First-principles data

Q: What does HSE06 give for BiIr4O12Y (C2/m) (remark: doubtful: the cell isn't fully relaxed)?
A: The cell volume (Z = 2) is 453.6 Å³.

Task: estimate the BLYP result for In4P2AsSb (Pmm2).
Answer: cell volume (8 atoms) 252.0 Å³

Q: What does MACE-MPA-0 (machine-learned potential) give for CdPb4SnTe6 (P-3m1)?
A: The cell volume (12 atoms) is 405.3 Å³ and the volume per atom is 33.77 Å³.

Q: What does r2SCAN+D3(BJ) give for Cl2P2ScTa (P-6m2)?
A: The cell volume is 115.5 Å³, the number of atoms in the cell is 6 and the volume per atom is 19.25 Å³.